First-principles data

| formula | space group | functional | result |
|---|---|---|---|
| Sn8S7Se | P2/m | DFT-PBEsol | unit cell volume 383.6 Å³; number of formula units Z 1; volume per atom 23.97 Å³ |
| TiRuIrAl | F-43m | DFT (r2SCAN) | unit cell volume 222.6 Å³; number of atoms in the cell 16; volume per atom 13.91 Å³ |
| Ta3Nb2Rh | P4/mmm | DFT-PBEsol | volume of the conventional unit cell 101.4 Å³; number of atoms in the cell 6; volume per atom 16.90 Å³ |
| potassium barium chromium fluoride (KBaCrF6) | P63mc | r2SCAN+U | cell volume V 261.7 Å³; number of atoms in the cell 18 |
| bcc lanthanum | - | PBE+D3 | unit cell volume 73.62 Å³; number of atoms in the cell 2 |
| intermetallic Ag2CuSn | Fm-3m | MACE-MPA-0 (machine-learned potential) | conventional cell volume 287.0 Å³; number of atoms in the cell 16; volume per atom 17.94 Å³ |
| TlCuCd3Zn7Co2S13 | Cm | DFT (r2SCAN) | conventional cell volume (54 atoms) 1117 Å³; volume per atom 20.69 Å³ |
| intermetallic YHfAl6 | P-6m2 | DFT-PBEsol | unit cell volume (8 atoms) 142.5 Å³ |
| ilmenite cadmium metastannate | - | DFT (LDA) | unit cell volume (hexagonal axes) 377.3 Å³; number of formula units Z 6 |
| intermetallic IrPtCu6 | P-6m2 | PET-OMat-S (machine-learned potential) | volume of the unit cell (8 atoms) 101.9 Å³; volume per atom 12.74 Å³ |
| hafnium vanadium boride (HfV2B6) | P6/mmm | DFT (r2SCAN) | cell volume 76.91 Å³; number of atoms in the cell 9 |
| Co2PdNi | P-6m2 | DFT (r2SCAN) | unit-cell volume 95.50 Å³; number of formula units Z 2 |
| OsSi2P4 | Pc | SCAN | unit cell volume (Z = 2) 226.1 Å³ |
| platinum iridium nickel silicide (Pt2IrNiSi4) | Pm | DFT-PBEsol | cell volume (Z = 1) 111.4 Å³; volume per atom 13.93 Å³ |
| intermetallic Zn5Al2 | C2/c | DFT-PBEsol | volume of the conventional unit cell 419.0 Å³; number of atoms in the cell 28 |
| rhenium cobalt silicide (ReCoSi2) | P21 | DFT-PBEsol | unit-cell volume (8 atoms) 98.42 Å³; volume per atom 12.30 Å³ |